DFT results

Within HSE06 + spin-orbit coupling, CB electrons in tetragonal Li$_{4}$NH (lithium nitride hydride) (I4$_{1}$/a) is found to have a thermopower at 300 K for a doping level of 1e+18 cm⁻³ of -403 μV/K, a thermopower at 300 K for a doping level of 1e+19 cm⁻³ of -212 μV/K, a thermopower at 300 K for a doping level of 1e+20 cm⁻³ of -69 μV/K and a thermopower at 300 K for a doping level of 1e+21 cm⁻³ of -77 μV/K.
CB electrons in rhombohedral Bi$_{2}$MgSe$_{4}$ (R-3m) was studied in HSE06 + spin-orbit coupling, where its thermopower at 300 K for a doping level of 1e+18 cm⁻³ equals -286 μV/K, its thermopower at 300 K for a doping level of 1e+19 cm⁻³ equals -121 μV/K and its thermopower at 300 K for a doping level of 1e+20 cm⁻³ equals -35 μV/K.
Electrons in BaZn2O3 (Immm) was studied in HSE06 + spin-orbit coupling, where its thermopower at 300 K for a doping level of 1e+18 cm⁻³ equals -348 μV/K, its thermopower at 300 K for a doping level of 1e+19 cm⁻³ equals -164 μV/K and its thermopower at 300 K for a doping level of 1e+20 cm⁻³ equals -47 μV/K.
Within HSE06 + spin-orbit coupling, CB electrons in monoclinic Ca$_{2}$Ag$_{3}$TaO$_{6}$ (C2/m) is found to have a thermopower at 300 K for a doping level of 1e+18 cm⁻³ of -443 μV/K, a thermopower at 300 K for a doping level of 1e+19 cm⁻³ of -250 μV/K, a thermopower at 300 K for a doping level of 1e+20 cm⁻³ of -91 μV/K and a thermopower at 300 K for a doping level of 1e+21 cm⁻³ of -25 μV/K.